| compound | functional | volume of the conventional unit cell [Å³] | number of atoms in the cell |
|---|---|---|---|
| weberite-type TaLa₃O₇ | r2SCAN meta-GGA | 659.3 | 44 |